MgNi2O4 (Cmcm); r2SCAN+U; unit-cell volume 250.0 Å³; number of formula units Z 4; volume per atom 8.930 Å³
FeIr2Rh2 (Cm); PET-OMat-S (machine-learned potential) (remark: not the ground state); unit cell volume 135.6 Å³; number of formula units Z 2; volume per atom 13.56 Å³
Ca2NiCuAs2 (P-6m2); BEEF-vdW; unit cell volume (6 atoms) 122.7 Å³; volume per atom 20.45 Å³
Ba17Ca9CrO27 (Cm); PBE0; volume of the conventional unit cell 1970 Å³; number of atoms in the cell 108
CoPtSbO6 (P42nm); r2SCAN+U; unit cell volume 195.3 Å³; number of formula units Z 2
Cd3Zn2S2Te3 (R3m); PBEsol; cell volume (hexagonal axes) 832.9 Å³; number of formula units Z 3
Al6BP7 (R3m); GFN1-xTB (tight binding); cell volume (hexagonal axes, 42 atoms) 846.6 Å³
β-Co2As2O7 (C2/m); SevenNet-0 (machine-learned potential); cell volume 272.7 Å³; number of formula units Z 2
KCdP (P-6m2); HSEsol; unit cell volume (3 atoms) 82.71 Å³
Th4NiC2N2 (I4/mmm); r2SCAN; unit cell volume (18 atoms) 313.2 Å³
C4H9NO3 (P212121); r2SCAN+D4; volume of the conventional unit cell (68 atoms) 522.0 Å³
CaAl2SiO6 (P1); r2SCAN; cell volume V (Z = 4) 421.6 Å³